{"compound": "Zr6CuSe2", "space_group": "P-62m, hexagonal", "method": "r2SCAN", "remark": "metallic, and in good metals electrons carry most of the heat", "bulk modulus divided by modulus of rigidity": 1.94, "longitudinal elastic wave velocity (vl) [km/s]": 5.40, "shear-wave speed cs [km/s]": 2.98, "mean sound velocity vm [km/s]": 3.32, "T_Debye [K]": 366, "κL,min [W/(m·K)]": 0.87}
{"compound": "TaIr2Zn", "space_group": "I4/mmm, tetragonal", "method": "r2SCAN", "Ta 5d contribution to N(EF) in states per eV per Ta atom": 0.32, "Ir 5d contribution to N(EF) in states per eV per Ir atom": 0.22, "Zn 3d contribution to N(EF) in states per eV per Zn atom": 0.009}
{"compound": "LaB6(111) (calcium hexaboride structure) with a Sn(100) overlayer", "method": "r²SCAN+rVV10", "work of separation W_sep [J/m²]": 0.97, "metal–substrate work of adhesion Wa (not exceeding 2σ_metal) [J/m²]": 0.97, "contact angle [degrees]": 50, "equilibrium interfacial distance d0 [Å]": 2.39}
{"compound": "Y4Mg3Cu", "space_group": "P4/mmm, tetragonal", "method": "r2SCAN", "V/N [Å³/atom]": 25.9}
{"compound": "Nb3MnGa2C2", "space_group": "P3m1", "method": "r2SCAN", "unscreened plasma frequency [eV]": 3.30, "root-mean-square Fermi velocity [×10⁵ m/s]": 3.93, "figure of merit ρ0λ [×10⁻¹⁶ Ω m²]": 20.6, "smallest intraband plasma frequency [eV]": 2.01, "maximum plasma frequency [eV]": 3.78, "best-axis ρλ [×10⁻¹⁶ Ω m²]": 16.6}
{"compound": "Sr2HgSn", "space_group": "P4/mmm", "system": "P4/mmm order with 33% unlike pairs", "method": "PBEsol", "V/N [Å³/atom]": 30.9}
{"compound": "Sc3Pb", "space_group": "P63/mmc, hexagonal", "method": "LDA", "lowest ω_opt(Γ) (< 0 if imaginary) [1/cm]": 75.07}
{"compound": "Ni2Sn5", "space_group": "C2/c", "method": "r2SCAN", "interband contribution to ε2 at 0.5 eV": 98, "interband contribution to ε2 at 0.75 eV": 74, "interband contribution to ε2 at 1 eV": 63, "interband contribution to ε2 at 1.25 eV": 51, "interband contribution to ε2 at 1.5 eV": 44, "interband contribution to ε2 at 2 eV": 33}